Computed values

crystal & space group & method & volume of the unit cell [Å³] & number of formula units Z \\
\hline
tetragonal AlBa$_2$NbO$_6$ & P4/mmm, No. 123 & DFT (PBE) & 131.4 & 1 \\